triclinic NiTa$_{2}$Cl$_{12}$ [P$\bar{1}$, triclinic], uniaxial strain ∥ [100]: -3.6% | r²SCAN+rVV10 | distance from tantalum to the furthest atom in its first coordination sphere: 2.465 angstrom | avg. transverse strain ε$_{T}$: 0.864 %